AgPS3 (C2/m) was studied in r²SCAN, where its hole effective mass m_h* at 23° from the (001) normal equals 1.1 m0, its hole mass 23° off the a-axis equals 3.1 m0 and its b-axis hole effective mass equals 4.2 m0. Within r2SCAN+rVV10, K2CaI2Cl2 (I4/mmm) is found to have an ab-plane hole mass of 2.8 m0 and an effective mass of holes in the c direction of 2.9 m0. Within r2SCAN+rVV10, intermetallic K2AuBi (Cmcm) is found to have an effective mass of holes in the c direction of 1.1 m0, a b-axis hole effective mass of 1.4 m0 and an effective mass of holes in the a direction of 2.1 m0. barium strontium calcium bromide (BaSrCaBr6) (P-31c) was studied in r2SCAN+rVV10, where its ab-plane hole mass equals 10 m0 and its effective mass of holes in the c direction equals 1.1 m0. bismuth scandium osmium oxide (BiSc2OsO8) (Cmmm) was studied in r²SCAN, where its effective mass of holes in the a direction equals 11 m0, its b-axis hole effective mass equals 11 m0 and its effective mass of holes in the c direction equals 18 m0. SiH2ClF (Cmc21) was studied in r2SCAN+rVV10, where its effective mass of holes in the a direction equals 0.95 m0, its effective mass of holes in the c direction equals 3.0 m0 and its b-axis hole effective mass equals 6.3 m0. strontium rhodium oxide (Sr4RhO6) (R-3c) was studied in r²SCAN, where its ab-plane hole mass equals 2.3 m0 and its effective mass of holes in the c direction equals 3.3 m0. Within r²SCAN, FrRb(O2)2 (C2/m) is found to have an effective mass of holes in the a direction of 2.9 m0, a b-axis hole effective mass of 6.8 m0 and a m_h* (⊥ ab plane) of 27 m0.